Computed values

compound, space group, case, functional, remark, result, expt.
Rb2PbS2, Ibam, -, r2SCAN, -, hole effective mass (harmonic mean over directions) 2.933 m₀, -
C7H8O2Te, P-1, at 4 GPa, rVV10, doubtful: two programs disagree under rVV10, hole effective mass (harmonic mean over directions) 1.619 m₀, -
wurtzite GaP, P63mc, +2.25% shear strain between [1-100] and [11-20], r2SCAN, -, hole effective mass (harmonic mean over directions) 0.289 m₀; strain energy 1.883 meV atom⁻¹; shear stress 1.331 GPa, unstrained GaP (phase not stated): hole mass = 0.6 m_e (4 K)
C22H10Cl4N2, P-1, at 6 GPa, r2SCAN+rVV10, -, hole effective mass (harmonic mean over directions) 1.219 m₀, -
InAlPAs, P3m1, "+3% uniaxial strain along [1-100], other dimensions held", PBEsol, -, hole effective mass (harmonic mean over directions) 0.157 m₀; strain energy 7.265 meV atom⁻¹; uniaxial stress σ (positive in tension) 3.340 GPa, -
monoclinic Pb3Zn3S2Se4, "Cm, no. 8", -, LDA, -, hole effective mass (harmonic mean over directions) 0.544 m₀, -
tetragonal K4InCl5, "I4/m, no. 87", -, r2SCAN, -, hole effective mass (harmonic mean over directions) 0.876 m₀, -
F, Fmmm, at 4 GPa, HSE06+D3, doubtful, hole effective mass (harmonic mean over directions) 2.807 m₀, -